First-principles data

| formula | symmetry | system | functional | defect formation energy at mid-gap [eV] |
|---|---|---|---|---|
| alpha-PtO2 | No. 186 | fluorine-on-oxygen substitution, 2a site (0, 0, 0.11), in equilibrium with the host's decomposition products | r2SCAN+rVV10 with HSE06 band edges | 1.37 |